First-principles data

According to VASP (PBEsol with hybrid band edges), SnSe, doped with 10^18.92 cm⁻³ Na, grown at 450 °C with anion share 1 (remark: in holes, at the solubility limit) has a log₁₀(doping limit/cm⁻³) of 19.93.
According to VASP (PBEsol with hybrid band edges), GaAs with 25% GaP, doped with 10^19.25 cm⁻³ Mg, grown at 725 °C with anion share 0.7 (remark: in holes, at the solubility limit) has a log₁₀(doping limit/cm⁻³) of 18.18.
According to HSE (33% exact exchange) defect energies in mass action, AlSb containing 10^20.62 Zn atoms/cm³, grown at 700 °C and anion richness 0.75 (0 = anion-poor, 1 = anion-rich) (remark: in holes, at the solubility limit) has a log₁₀(doping limit/cm⁻³) of 20.00.
At the VASP (PBEsol with hybrid band edges) level, GaSb, doped with 10^19.6 cm⁻³ Zn, grown at 600 °C with anion share 0.5 (remark: in holes, at the solubility limit) shows a log₁₀(doping limit/cm⁻³) of 20.22.
At the DFT code (r2SCAN) level, BP, doped with 10^18 cm⁻³ Be, grown at 1100 °C with anion share 0.2 (remark: in holes, at the solubility limit) shows a log₁₀(doping limit/cm⁻³) of 19.47.
At the VASP (PBEsol with hybrid band edges) level, 550 °C-annealed GaAs with a GaP content of 50% and zinc doping of 10^19.25 cm⁻³ (growth conditions: 800 °C, anion share 0.45, 10^−1 bar hydrogen) (remark: in holes, at the solubility limit) shows a log₁₀(doping limit/cm⁻³) of 19.46.
At the VASP (PBEsol with hybrid band edges) level, Ge, doped with 10^20.22 cm⁻³ Ga and 10^20.3 cm⁻³ Sn, grown at 900 °C (remark: in holes, at the solubility limit) shows a log₁₀(doping limit/cm⁻³) of 20.67.
According to our DFT code (r2SCAN), SnS containing 10^18.85 Na atoms/cm³, grown at 300 °C and anion richness 1 (0 = anion-poor, 1 = anion-rich) (remark: in holes, at the solubility limit) has a log₁₀(doping limit/cm⁻³) of 20.09.
At the VASP (PBEsol with hybrid band edges) level, cadmium-doped InSe with a dopant concentration of 10^18.2 cm⁻³, grown at 650 °C with anion share 0.7 and a hydrogen partial pressure of 10^0 bar (remark: in holes, at the solubility limit) shows a log₁₀(doping limit/cm⁻³) of 15.35.
At the DFT code (r2SCAN) level, WSe2 doped to 10^19.83 cm⁻³ with niobium, grown at 900 °C in 10^−3.5 bar of hydrogen with the anion chemical potential a fraction 0.3 of the way from the anion-poor to the anion-rich limit, and subsequently annealed at 425 °C (remark: in holes, at the solubility limit) shows a log₁₀(doping limit/cm⁻³) of 20.95.
At the HSE (25% exact exchange in Si, 33% in Ge) defect energies in mass action level, Si, doped with 10^20.3 cm⁻³ Ga, grown at 900 °C with 10^−2 bar of hydrogen, annealed at 675 °C (remark: in holes, at the solubility limit) shows a log₁₀(doping limit/cm⁻³) of 19.50.
At the DFT code (r2SCAN) level, Ge:Ga (N_Ga = 10^20.22 cm⁻³, T_growth = 900 °C) (remark: in holes, at the solubility limit) shows a log₁₀(doping limit/cm⁻³) of 20.94.
According to our DFT code (r2SCAN), BAs containing 10^19.73 Be atoms/cm³, grown at 800 °C and anion richness 1 (0 = anion-poor, 1 = anion-rich) (remark: in holes, at the solubility limit) has a log₁₀(doping limit/cm⁻³) of 19.29.
According to our DFT code (r2SCAN, Freysoldt), silicon-doped AlGaN alloy (81% Al, doping level 10^19.1 cm^-3, growth conditions T = 1050 °C and Δμ(N) = −0.3 eV) (remark: the most electrons that any dose of the donor gives) has a log₁₀(doping limit/cm⁻³) of 16.80.
At the HSE (33% exact exchange) defect energies in mass action level, GaAs doped to 10^19.7 cm⁻³ with beryllium, grown at 900 °C in 10^−1 bar of hydrogen with the anion chemical potential a fraction 0.7 of the way from the anion-poor to the anion-rich limit, and subsequently annealed at 400 °C (remark: in holes, at the solubility limit) shows a log₁₀(doping limit/cm⁻³) of 19.91.
According to VASP (PBEsol), CuInSe2, doped with 10^18 cm⁻³ Zn, grown at 950 °C with anion share 0.8 and copper share 0.8 (remark: in holes, at the solubility limit) has a log₁₀(doping limit/cm⁻³) of 20.91.
At the DFT code (r2SCAN) level, GaAs–GaSb alloy (6% GaSb) doped with Be to 10^19.28 cm⁻³ and grown at 550 °C at anion share 0.7 (remark: in holes, at the solubility limit) shows a log₁₀(doping limit/cm⁻³) of 20.24.
According to VASP (PBEsol), MoS2 containing 10^19 Nb atoms/cm³, grown at 700 °C and anion richness 0.7 (0 = anion-poor, 1 = anion-rich) (remark: in holes, at the solubility limit) has a log₁₀(doping limit/cm⁻³) of 20.64.
At the VASP (PBEsol) level, Cu2O doped to 10^16 cm⁻³ with nitrogen, grown at 875 °C in 10^0 bar of hydrogen with the anion chemical potential a fraction 0.95 of the way from the anion-poor to the anion-rich limit, and subsequently annealed at 875 °C (remark: hydrogen from H2 or its compound with the anion, whichever gives it the lower chemical potential; in holes, at the solubility limit) shows a log₁₀(doping limit/cm⁻³) of 20.61.
At the HSE06 defect energies in mass action level, GaSe containing 10^17.8 Zn atoms/cm³, grown at 900 °C and anion richness 0.9 (0 = anion-poor, 1 = anion-rich) (remark: in holes, at the solubility limit) shows a log₁₀(doping limit/cm⁻³) of 16.22.
At the DFT code (r2SCAN) level, CuGaSe2, doped with 10^20.2 cm⁻³ N, grown at 950 °C with anion share 0 and copper share 0.4 (remark: in holes, at the solubility limit) shows a log₁₀(doping limit/cm⁻³) of 20.49.
At the VASP (PBEsol) level, ZnTe, doped with 10^18.3 cm⁻³ As, grown at 900 °C with anion share 0.25 (remark: in holes, at the solubility limit) shows a log₁₀(doping limit/cm⁻³) of 20.36.
According to our DFT code (r2SCAN), WS2 containing 10^18.15 Nb atoms/cm³, grown at 575 °C and anion richness 0.7 (0 = anion-poor, 1 = anion-rich) (remark: in holes, at the solubility limit) has a log₁₀(doping limit/cm⁻³) of 20.39.
According to our DFT code (r2SCAN), SiC (polytype 4H, dopant Al, dopant concentration 10^16/cm³, growth temp. 2200 °C, anion share 1) (remark: in holes, at the solubility limit) has a log₁₀(doping limit/cm⁻³) of 20.65.